Simulation summary

## YTiP (P4/nmm)
r2SCAN+rVV10 results
elongation of the equilibrium shape: 1
flatness of the equilibrium shape: 1.377
share of the equilibrium shape on its main form of face: 27 %
mean surface energy of the equilibrium shape: 1.60 J/m²
formation energy of a 5 nm particle: -1.013 eV per atom
sphericity of the equilibrium shape: 0.94

## NaMnBrF2 (P21/m)
r2SCAN+U results
volume: 17.9 Å³/atom

## ordered PbCd2Se1.5Te1.5 (Cm)
r2SCAN meta-GGA results
remark: doubtful: it includes the strain energy of another functional's geometry
formation energy: -0.50 eV/atom

## InGaZnO4 (P2/m), vacancy of Zn next to a vacancy of Zn, an ordered alloy
PBE0 results
remark: v_Zn–v_Zn(-4) may not be converged; v_Zn–v_Zn can rearrange into a lower defect
binding energy (positive if they attract) (v_Zn(-2) + v_Zn(-2) → v_Zn–v_Zn(-4)): -1.26 eV

## cubic Rb2GeF6 (Fm-3m)
r2SCAN meta-GGA results
shear modulus: 9.0 GPa
Young's modulus: 23.6 GPa
Poisson ratio: 0.31
density: 3.86 g/cm³
hydrostatic bulk modulus: 20.6 GPa
universal anisotropy index: 0.00

## Nb3C2 (C2/m)
r2SCAN+rVV10 results
density: 7.70 g/cm³
energy above competing phases: 23 meV/atom
cohesive energy: 7.79 eV/atom
states at Fermi level: 0.48 per eV per atom

## Cu2GeTe3 (Cm)
HSEsol results
density of states within about 0.4 eV of the Fermi level: 0.088 states/eV per atom

## Sr3BiO6 (R-3)
r2SCAN meta-GGA results
mean on site force constant (Sr): 107 N/m
mean on site force constant (Bi): 277 N/m
mean on site force constant (O): 118 N/m

## La2ZnO4 (Pnma)
r2SCAN meta-GGA results
lattice thermal conductivity along a at 300 K by the Boltzmann equation in r2SCAN: 3.82 W/(m K)
lattice thermal conductivity along b at 300 K by the Boltzmann equation in r2SCAN: 4.52 W/(m K)
lattice thermal conductivity along c at 300 K by the Boltzmann equation in r2SCAN: 2.72 W/(m K)
free path beyond which half of the heat is carried at 300 K by the Boltzmann equation in r2SCAN: 52.6 nm
mean lattice thermal conductivity with one isotope of each element at 300 K by the Boltzmann equation in r2SCAN: 3.70 W/(m K)
share of the heat-carrying phonons' scattering that is by four-phonon collisions at 300 K by the Boltzmann equation in r2SCAN: 7.3 %

## Rb2LiRhH6 (P-3m1)
r2SCAN meta-GGA results
nearest neighbours (Rh–H): 1.67 Å
nearest neighbours (Li–H): 2.01 Å
nearest neighbours (Rb–H): 2.99 Å

## CoSi2/BAs(110) Schottky junction
r2SCAN meta-GGA results
interface energy: 1.49 J/m²

## AgPuH2Cl8 (P-1)
r2SCAN+rVV10 results
field gradient Vzz (Ag): -11.9 ×10²¹ V/m²
field gradient's asymmetry (Ag): 0.16
field gradient Vzz (H): 2.20 ×10²¹ V/m²
field gradient's asymmetry (H): 0.03
quadrupole coupling size (H): 0.152 MHz
highest NQR line (H): 0.115 MHz

## CuAl2O4 (Fd-3m)
r2SCAN meta-GGA results
sunlight absorbed by an opaque piece: 88 %
daylight through a 10 nm film: 92 %
mean interband ε2 from 800 to 2500 nm: 2.8

## GaP1−xSbx (x = 0.5)/AlP heterostructure, pseudomorphic on GaAs0.61P0.39(001)
HSE06+SOC results
electron barrier from the first layer into the second: -0.557 eV
computed second layer's gap: 2.05 eV

## ordered Hg0.5Zn0.5Se (Cm), hole carriers
r2SCAN+SOC results
remark: The undoped crystal's own electrons and holes change the coefficient by 10 μV/K or more up to 10¹⁸ per cm³ at 600 K and up to 10¹⁹ at 900 K, and the second set's often at heavier doping and lower temperature too. Those values, of which some even have their sign reversed, hang on the gap, and on giving electrons and holes the same relaxation time. r2SCAN usually makes a gap too narrow. HSE06 gives these bands a gap of 0.84 eV
Seebeck coefficient at 600 K (doping 1e+18 per cm³): 186 μV/K
Seebeck coefficient at 600 K (doping 1e+19 per cm³): 366 μV/K
Seebeck coefficient at 600 K (doping 1e+20 per cm³): 203 μV/K
Seebeck coefficient at 600 K (doping 1e+21 per cm³): 87 μV/K

## Fe3Al2Si3 (P-1)
HSE06+SOC results
undoped carriers of each sign (600 K): 2.6e+16 per cm³
undoped carriers of each sign (900 K): 1.2e+18 per cm³

## Cu3Au-type MnPt3
PBEsol+DMFT results
largest lasting moment of a d shell in the paramagnet: 3.901 μB
largest instantaneous moment of a d shell: 4.016 μB

## Ag2ZnF8 (P4/mcc)
r2SCAN meta-GGA results
computed least direct gap: 1.52 eV

## Pb2Cm2O7 (Fd-3m)
r2SCAN meta-GGA results
mean Bader charge (Pb): 2.13 e
mean Bader charge (Cm): 2.17 e
mean Bader charge (O): -1.23 e

## Cu2CdGeTe2S2 (Fmm2)
HSE06+SOC results
undoped conductivity over relaxation time (a, 600 K): 0.0052 ×10¹⁸ per Ω m s
undoped conductivity over relaxation time (a, 900 K): 0.12 ×10¹⁸ per Ω m s
undoped conductivity over relaxation time (b, 600 K): 0.0025 ×10¹⁸ per Ω m s
undoped conductivity over relaxation time (b, 900 K): 0.055 ×10¹⁸ per Ω m s
undoped conductivity over relaxation time (c, 600 K): 0.0030 ×10¹⁸ per Ω m s
undoped conductivity over relaxation time (c, 900 K): 0.062 ×10¹⁸ per Ω m s

## non-crystalline Hf18.18Si18.18N18.18O45.45 (at.%), titanium atom occupying a hafnium site, mean over sites
HSE06 hybrid DFT results
remark: this method failed its lab check in oxides; a learned potential made the glass
effective correlation energy U (charge -1): 1.38 eV

## ordered Mg0.75Zn0.25O (Cmmm), aluminum atom occupying a zinc lattice site
HSE06 hybrid DFT results
transition level above valence band (+1/0): 5.26 eV
transition level below conduction band (+1/0): 0.03 eV

## C7H13O8N (P1)
r2SCAN+rVV10 results
bulk modulus: 23 GPa

## ordered Ga0.8Al0.2P (R3m), +2.4% biaxial strain in the (0001) plane, other dimensions held
DFT-LDA results
electron effective mass: 0.10 m_e